First-principles data

Within HSE06 + spin-orbit coupling, p-type transport in Ag₂CdSiSe₃S in No. 8 is found to have a thermoelectric power (TEP) at 300 K with doping of 1e+18 per cubic centimetre of 524 μV K⁻¹, a thermoelectric power (TEP) at 300 K with doping of 1e+19 per cubic centimetre of 329 μV K⁻¹, a thermoelectric power (TEP) at 300 K with doping of 1e+20 per cubic centimetre of 159 μV K⁻¹ and a thermoelectric power (TEP) at 300 K with doping of 1e+21 per cubic centimetre of 60 μV K⁻¹.

Within HSE06 + spin-orbit coupling, mobile electrons in CuAuIn₂Se₄ in No. 121 is found to have a thermoelectric power (TEP) at 300 K with doping of 1e+18 per cubic centimetre of -121 μV K⁻¹ and a thermoelectric power (TEP) at 300 K with doping of 1e+19 per cubic centimetre of -44 μV K⁻¹.